CdHgSSe in R3m, (11-20) surface, 6.4 Å film by PBEsol => CBM depth below vacuum 4.38 eV
fcc Cu by PBEsol => bulk modulus B 165 GPa [measured: bulk modulus = 140 GPa (fcc)]
NaPt2BeB in Fdd2 by PBE => ρ_calc 9.29 g/cm3, cohesive energy per atom 4.86 eV per atom, electronic density of states at the Fermi level N(EF) 0.06 per eV per atom
B1 BaTe, under uniaxial strain of +1.5% in the [001] direction, other dimensions fixed by PBEsol => computed electronic band gap 1.47 eV
Cs3TaTe4 in I-43m by r²SCAN+rVV10 => computed electronic band gap 1.79 eV
NaNi3O6 in C2/m by r2SCAN => ρ_calc 4.27 g/cm3, ΔE vs. competing phases -14 meV atom⁻¹, cohesive energy per atom 4.39 eV per atom
KBa4BiP2 in C2/c, without spin polarization by r²SCAN+rVV10 => modulus of elasticity in shear 10 GPa, Young's modulus E 27 GPa
TaRuGe in P4/nmm by PET-MAD-S 1.6 (machine-learned potential) => lowest optical-branch frequency at the BZ center (negative for an imaginary mode) 95.06 cm^-1